DFT results

Q: What does r²SCAN + spin-orbit coupling give for holes in BaAg2SiSe4 (space group I222, no. 23) (remark: The undoped crystal's own electrons and holes change the coefficient by 10 μV/K or more up to 10¹⁸ per cm³ at 900 K, and the second set's often at heavier doping and lower temperature too. Those values hang on the gap, and on giving electrons and holes the same relaxation time. r2SCAN usually makes a gap too narrow. HSE06 gives these bands a gap of 1.23 eV)?
A: The Seebeck coefficient at 300 K (doping 1e+18 per cm³) is 369 μV/K, the Seebeck coefficient at 300 K (doping 1e+19 per cm³) is 182 μV/K and the Seebeck coefficient at 300 K (doping 1e+20 per cm³) is 54 μV/K.

Task: estimate the HSE06 + spin-orbit coupling result for holes in ferroelectric LiNbO3 (space group R3c).
Answer: Seebeck coefficient at 300 K (doping 1e+18 per cm³) 736 μV/K, Seebeck coefficient at 300 K (doping 1e+19 per cm³) 538 μV/K, Seebeck coefficient at 300 K (doping 1e+20 per cm³) 345 μV/K and Seebeck coefficient at 300 K (doping 1e+21 per cm³) 184 μV/K

Q: What does r²SCAN + spin-orbit coupling give for holes in LiAlMo2O8 (space group P-1) (remark: The holes are so heavy that they may hop rather than move in bands, which the calculation assumes)?
A: The Seebeck coefficient at 300 K (doping 1e+18 per cm³) is 798 μV/K, the Seebeck coefficient at 300 K (doping 1e+19 per cm³) is 599 μV/K, the Seebeck coefficient at 300 K (doping 1e+20 per cm³) is 401 μV/K and the Seebeck coefficient at 300 K (doping 1e+21 per cm³) is 208 μV/K.

Q: What does r²SCAN + spin-orbit coupling give for electrons in RbPrS2 (space group R-3m)?
A: The Seebeck coefficient at 300 K (doping 1e+18 per cm³) is -536 μV/K, the Seebeck coefficient at 300 K (doping 1e+19 per cm³) is -339 μV/K, the Seebeck coefficient at 300 K (doping 1e+20 per cm³) is -156 μV/K and the Seebeck coefficient at 300 K (doping 1e+21 per cm³) is -43 μV/K.

Q: What does HSE06 + spin-orbit coupling give for holes in Zn3TeS2 (space group Cc, no. 9)?
A: The Seebeck coefficient at 300 K (doping 1e+18 per cm³) is 466 μV/K, the Seebeck coefficient at 300 K (doping 1e+19 per cm³) is 275 μV/K, the Seebeck coefficient at 300 K (doping 1e+20 per cm³) is 128 μV/K and the Seebeck coefficient at 300 K (doping 1e+21 per cm³) is 45 μV/K.

Task: estimate the HSE06 + spin-orbit coupling result for holes in SiOF2 (space group Pnna) (remark: The holes are so heavy that they may hop rather than move in bands, which the calculation assumes).
Answer: Seebeck coefficient at 300 K (doping 1e+18 per cm³) 780 μV/K, Seebeck coefficient at 300 K (doping 1e+19 per cm³) 582 μV/K, Seebeck coefficient at 300 K (doping 1e+20 per cm³) 384 μV/K and Seebeck coefficient at 300 K (doping 1e+21 per cm³) 193 μV/K

Task: estimate the r²SCAN + spin-orbit coupling result for electrons in NaGaCl4 (space group P212121).
Answer: Seebeck coefficient at 300 K (doping 1e+18 per cm³) -423 μV/K, Seebeck coefficient at 300 K (doping 1e+19 per cm³) -230 μV/K and Seebeck coefficient at 300 K (doping 1e+20 per cm³) -78 μV/K

Q: What does r²SCAN + spin-orbit coupling give for holes in Nb2O3 (space group C2/c, no. 15) (remark: The undoped crystal's own electrons and holes change the coefficient by 10 μV/K or more up to 10²¹ per cm³ at 300 K, up to 10²¹ at 600 K and up to 10²¹ at 900 K, and the second set's often at heavier doping and lower temperature too. Those values, of which some even have their sign reversed, hang on the overlap, and on giving electrons and holes the same relaxation time. r2SCAN can close a real gap. HSE06 gives these bands no gap)?
A: The Seebeck coefficient at 300 K (doping 1e+18 per cm³) is 2 μV/K, the Seebeck coefficient at 300 K (doping 1e+19 per cm³) is 2 μV/K, the Seebeck coefficient at 300 K (doping 1e+20 per cm³) is 1 μV/K and the Seebeck coefficient at 300 K (doping 1e+21 per cm³) is -2 μV/K.

Task: estimate the r²SCAN + spin-orbit coupling result for electrons in Pd5GaAs (space group P4/mmm, no. 123) (remark: The undoped crystal's own electrons and holes change the coefficient by 10 μV/K or more up to 10²¹ per cm³ at 300 K, up to 10²¹ at 600 K and up to 10²¹ at 900 K, and the second set's often at heavier doping and lower temperature too. Those values, of which some even have their sign reversed, hang on the overlap, and on giving electrons and holes the same relaxation time. r2SCAN can close a real gap).
Answer: Seebeck coefficient at 300 K (doping 1e+18 per cm³) 3 μV/K, Seebeck coefficient at 300 K (doping 1e+19 per cm³) 3 μV/K, Seebeck coefficient at 300 K (doping 1e+20 per cm³) 3 μV/K and Seebeck coefficient at 300 K (doping 1e+21 per cm³) -2 μV/K

Q: What does HSE06 + spin-orbit coupling give for holes in orthorhombic Ru2Si3?
A: The Seebeck coefficient at 300 K (doping 1e+18 per cm³) is 340 μV/K, the Seebeck coefficient at 300 K (doping 1e+19 per cm³) is 158 μV/K and the Seebeck coefficient at 300 K (doping 1e+20 per cm³) is 46 μV/K.

Q: What does r²SCAN + spin-orbit coupling give for electrons in CuBe2GaSe4 (space group I-42m, no. 121)?
A: The Seebeck coefficient at 300 K (doping 1e+18 per cm³) is -424 μV/K, the Seebeck coefficient at 300 K (doping 1e+19 per cm³) is -240 μV/K, the Seebeck coefficient at 300 K (doping 1e+20 per cm³) is -118 μV/K and the Seebeck coefficient at 300 K (doping 1e+21 per cm³) is -40 μV/K.

Q: What does HSE06 + spin-orbit coupling give for holes in Hf2Pd2AlBi (space group I-42d, no. 122)?
A: The Seebeck coefficient at 300 K (doping 1e+18 per cm³) is 603 μV/K, the Seebeck coefficient at 300 K (doping 1e+19 per cm³) is 406 μV/K, the Seebeck coefficient at 300 K (doping 1e+20 per cm³) is 216 μV/K and the Seebeck coefficient at 300 K (doping 1e+21 per cm³) is 64 μV/K.

Q: What does HSE06 + spin-orbit coupling give for electrons in Au2O3 (space group Fdd2, no. 43)?
A: The Seebeck coefficient at 300 K (doping 1e+18 per cm³) is -558 μV/K, the Seebeck coefficient at 300 K (doping 1e+19 per cm³) is -362 μV/K, the Seebeck coefficient at 300 K (doping 1e+20 per cm³) is -184 μV/K and the Seebeck coefficient at 300 K (doping 1e+21 per cm³) is -70 μV/K.

Task: estimate the HSE06 + spin-orbit coupling result for electrons in SrCaAs2O7 (space group P-1).
Answer: Seebeck coefficient at 300 K (doping 1e+18 per cm³) -398 μV/K, Seebeck coefficient at 300 K (doping 1e+19 per cm³) -208 μV/K and Seebeck coefficient at 300 K (doping 1e+20 per cm³) -65 μV/K

Q: What does r²SCAN + spin-orbit coupling give for holes in Li(NH3)I (space group Cmc2_1, no. 36)?
A: The Seebeck coefficient at 300 K (doping 1e+18 per cm³) is 616 μV/K, the Seebeck coefficient at 300 K (doping 1e+19 per cm³) is 418 μV/K, the Seebeck coefficient at 300 K (doping 1e+20 per cm³) is 232 μV/K and the Seebeck coefficient at 300 K (doping 1e+21 per cm³) is 91 μV/K.

Q: What does HSE06 + spin-orbit coupling give for holes in BaLaCuTeS2 (space group Cmcm, no. 63)?
A: The Seebeck coefficient at 300 K (doping 1e+18 per cm³) is 505 μV/K, the Seebeck coefficient at 300 K (doping 1e+19 per cm³) is 311 μV/K, the Seebeck coefficient at 300 K (doping 1e+20 per cm³) is 137 μV/K and the Seebeck coefficient at 300 K (doping 1e+21 per cm³) is 22 μV/K.

Task: estimate the HSE06 + spin-orbit coupling result for holes in Li5NbO5 (space group C2/m, no. 12).
Answer: Seebeck coefficient at 300 K (doping 1e+18 per cm³) 720 μV/K, Seebeck coefficient at 300 K (doping 1e+19 per cm³) 521 μV/K, Seebeck coefficient at 300 K (doping 1e+20 per cm³) 324 μV/K and Seebeck coefficient at 300 K (doping 1e+21 per cm³) 137 μV/K

Task: estimate the HSE06 + spin-orbit coupling result for holes in LaAuO3 (space group Pbcm, no. 57).
Answer: Seebeck coefficient at 300 K (doping 1e+18 per cm³) 683 μV/K, Seebeck coefficient at 300 K (doping 1e+19 per cm³) 485 μV/K, Seebeck coefficient at 300 K (doping 1e+20 per cm³) 291 μV/K and Seebeck coefficient at 300 K (doping 1e+21 per cm³) 120 μV/K

Q: What does r²SCAN + spin-orbit coupling give for electrons in rock-salt CdS (space group Fm-3m) (remark: The undoped crystal's own electrons and holes change the coefficient by 10 μV/K or more up to 10¹⁸ per cm³ at 600 K and up to 10¹⁹ at 900 K, and the second set's often at heavier doping and lower temperature too. Those values hang on the gap, and on giving electrons and holes the same relaxation time. r2SCAN usually makes a gap too narrow. HSE06 gives these bands a gap of 1.23 eV)?
A: The Seebeck coefficient at 300 K (doping 1e+18 per cm³) is -407 μV/K, the Seebeck coefficient at 300 K (doping 1e+19 per cm³) is -216 μV/K and the Seebeck coefficient at 300 K (doping 1e+20 per cm³) is -69 μV/K.

Task: estimate the r²SCAN + spin-orbit coupling result for holes in Ba2SmSbO6 (space group Fm-3m, no. 225).
Answer: Seebeck coefficient at 300 K (doping 1e+18 per cm³) 755 μV/K, Seebeck coefficient at 300 K (doping 1e+19 per cm³) 557 μV/K, Seebeck coefficient at 300 K (doping 1e+20 per cm³) 360 μV/K and Seebeck coefficient at 300 K (doping 1e+21 per cm³) 172 μV/K

Q: What does r²SCAN + spin-orbit coupling give for holes in K2AuBi (space group Cmcm, no. 63) (remark: The undoped crystal's own electrons and holes change the coefficient by 10 μV/K or more up to 10¹⁸ per cm³ at 900 K, and the second set's often at heavier doping and lower temperature too. Those values hang on the gap, and on giving electrons and holes the same relaxation time. r2SCAN usually makes a gap too narrow. HSE06 gives these bands a gap of 1.28 eV)?
A: The Seebeck coefficient at 300 K (doping 1e+18 per cm³) is 634 μV/K, the Seebeck coefficient at 300 K (doping 1e+19 per cm³) is 436 μV/K, the Seebeck coefficient at 300 K (doping 1e+20 per cm³) is 242 μV/K and the Seebeck coefficient at 300 K (doping 1e+21 per cm³) is 91 μV/K.

Q: What does HSE06 + spin-orbit coupling give for electrons in cubic CsSnBr3?
A: The Seebeck coefficient at 300 K (doping 1e+18 per cm³) is -199 μV/K, the Seebeck coefficient at 300 K (doping 1e+19 per cm³) is -93 μV/K and the Seebeck coefficient at 300 K (doping 1e+20 per cm³) is -50 μV/K.

Task: estimate the HSE06 result for holes in DyCuPb (space group P6_3mc, no. 186).
Answer: Seebeck coefficient at 300 K (doping 1e+18 per cm³) -11 μV/K, Seebeck coefficient at 300 K (doping 1e+19 per cm³) -11 μV/K, Seebeck coefficient at 300 K (doping 1e+20 per cm³) -10 μV/K and Seebeck coefficient at 300 K (doping 1e+21 per cm³) 2 μV/K

Q: What does r²SCAN + spin-orbit coupling give for holes in La3AgGeS7 (space group P63)?
A: The Seebeck coefficient at 300 K (doping 1e+18 per cm³) is 587 μV/K, the Seebeck coefficient at 300 K (doping 1e+19 per cm³) is 391 μV/K, the Seebeck coefficient at 300 K (doping 1e+20 per cm³) is 210 μV/K and the Seebeck coefficient at 300 K (doping 1e+21 per cm³) is 65 μV/K.

Task: estimate the HSE06 + spin-orbit coupling result for holes in Ca5Ga6O14 (space group Cmc2_1, no. 36).
Answer: Seebeck coefficient at 300 K (doping 1e+18 per cm³) 713 μV/K, Seebeck coefficient at 300 K (doping 1e+19 per cm³) 515 μV/K, Seebeck coefficient at 300 K (doping 1e+20 per cm³) 318 μV/K and Seebeck coefficient at 300 K (doping 1e+21 per cm³) 127 μV/K

Task: estimate the HSE06 + spin-orbit coupling result for holes in NiN2Se2 (space group C2/m, no. 12).
Answer: Seebeck coefficient at 300 K (doping 1e+18 per cm³) 420 μV/K, Seebeck coefficient at 300 K (doping 1e+19 per cm³) 265 μV/K, Seebeck coefficient at 300 K (doping 1e+20 per cm³) 81 μV/K and Seebeck coefficient at 300 K (doping 1e+21 per cm³) 16 μV/K

Task: estimate the HSE06 + spin-orbit coupling result for holes in BaMgP2O7 (space group P2_1/c, no. 14) (remark: The holes are so heavy that they may hop rather than move in bands, which the calculation assumes).
Answer: Seebeck coefficient at 300 K (doping 1e+18 per cm³) 747 μV/K, Seebeck coefficient at 300 K (doping 1e+19 per cm³) 549 μV/K, Seebeck coefficient at 300 K (doping 1e+20 per cm³) 350 μV/K and Seebeck coefficient at 300 K (doping 1e+21 per cm³) 150 μV/K

Q: What does HSE06 + spin-orbit coupling give for electrons in cubic perovskite CsSrF3?
A: The Seebeck coefficient at 300 K (doping 1e+18 per cm³) is -395 μV/K, the Seebeck coefficient at 300 K (doping 1e+19 per cm³) is -205 μV/K and the Seebeck coefficient at 300 K (doping 1e+20 per cm³) is -64 μV/K.

Task: estimate the r²SCAN + spin-orbit coupling result for electrons in Tl2TiO3 (space group Pnma, no. 62).
Answer: Seebeck coefficient at 300 K (doping 1e+18 per cm³) -395 μV/K, Seebeck coefficient at 300 K (doping 1e+19 per cm³) -206 μV/K, Seebeck coefficient at 300 K (doping 1e+20 per cm³) -70 μV/K and Seebeck coefficient at 300 K (doping 1e+21 per cm³) -34 μV/K

Task: estimate the HSE06 + spin-orbit coupling result for holes in ZrRh3B (space group Pm-3m, no. 221).
Answer: Seebeck coefficient at 300 K (doping 1e+18 per cm³) -11 μV/K, Seebeck coefficient at 300 K (doping 1e+19 per cm³) -11 μV/K, Seebeck coefficient at 300 K (doping 1e+20 per cm³) 5 μV/K and Seebeck coefficient at 300 K (doping 1e+21 per cm³) 49 μV/K

Task: estimate the HSE06 + spin-orbit coupling result for electrons in K2LiAlP2 (space group Ibam, no. 72).
Answer: Seebeck coefficient at 300 K (doping 1e+18 per cm³) -475 μV/K, Seebeck coefficient at 300 K (doping 1e+19 per cm³) -281 μV/K, Seebeck coefficient at 300 K (doping 1e+20 per cm³) -116 μV/K and Seebeck coefficient at 300 K (doping 1e+21 per cm³) -57 μV/K

Q: What does HSE06 + spin-orbit coupling give for holes in Sr3AlAs3 (space group Cmce, no. 64)?
A: The Seebeck coefficient at 300 K (doping 1e+18 per cm³) is 516 μV/K, the Seebeck coefficient at 300 K (doping 1e+19 per cm³) is 323 μV/K, the Seebeck coefficient at 300 K (doping 1e+20 per cm³) is 155 μV/K and the Seebeck coefficient at 300 K (doping 1e+21 per cm³) is 50 μV/K.